Mn4SiO7 (space group P63)
functional: r2SCAN+U
vibrational entropy S_vib at T = 50 K: 10 J/(mol K)
vibrational entropy S_vib at T = 100 K: 48 J/(mol K)
vibrational entropy S_vib at T = 200 K: 139 J/(mol K)
vibrational entropy S_vib at T = 298 K: 218 J/(mol K)
vibrational entropy S_vib at T = 600 K: 395 J/(mol K)
vibrational entropy S_vib at T = 1000 K: 539 J/(mol K)

CrHf6As2 (space group P-62m)
functional: DFT-r2SCAN
energy above the ground-state hull: 89 meV/atom
cohesive energy Ec: 5.82 eV atom⁻¹
electronic density of states at the Fermi level N(EF): 0.54 per eV per atom
band-structure Sommerfeld coefficient γ_band: 11.52 mJ/(mol K²)
crystal density: 12.28 g/cm^3
spin-orbit-corrected formation energy per atom: -0.553 eV atom⁻¹

SnMgCa (space group Pnma)
functional: DFT-PBEsol
lowest Γ-point phonon frequency excluding acoustic modes (imaginary reported as negative): 61.49 cm-1
direction-averaged CLTE at 300 K: 15.98 ppm/°C
mode-averaged Grüneisen parameter at T = 300 K: 1.382
isobaric heat capacity at 300 K: 73.05 J/(mol K)
entropy at 298.15 K: 108.03 J/(mol K)

Ti6P2O (space group C2/m)
functional: DFT-r2SCAN
energy above the ground-state hull: 17 meV/atom
cohesive energy Ec: 5.61 eV atom⁻¹
electronic density of states at the Fermi level N(EF): 0.57 per eV per atom
band-structure Sommerfeld coefficient γ_band: 12.06 mJ/(mol K²)
crystal density: 4.89 g/cm^3

RhIr2Mg6, (0001) surface slab, about 8 Å thick (on the ordered crystal's own axes), with Hg for the outermost Mg
functional: PBEsol+DMFT
electronic specific-heat coefficient γ: 12.447 mJ/(mol K²)

LaTeF (space group P4/nmm)
functional: DFT-PBEsol
lowest Γ-point phonon frequency excluding acoustic modes (imaginary reported as negative): 72.60 cm-1
direction-averaged CLTE at 300 K: 15.82 ppm/°C
linear thermal expansion coefficient perpendicular to the c axis at 300 K: 16.93 ppm/°C
linear thermal expansion coefficient parallel to the c axis at 300 K: 13.61 ppm/°C
mode-averaged Grüneisen parameter at T = 300 K: 2.055
isobaric heat capacity at 300 K: 73.56 J/(mol K)

GaNbTaC (space group Pm)
functional: PBEsol+DMFT
electronic specific-heat coefficient γ: 3.528 mJ/(mol K²)

Sn2AgPd2 (space group P-3m1)
functional: DFT-r2SCAN
energy above the ground-state hull: 40 meV/atom
cohesive energy Ec: 3.88 eV atom⁻¹
electronic density of states at the Fermi level N(EF): 0.28 per eV per atom
band-structure Sommerfeld coefficient γ_band: 3.35 mJ/(mol K²)
crystal density: 9.42 g/cm^3
spin-orbit-corrected formation energy per atom: -0.357 eV atom⁻¹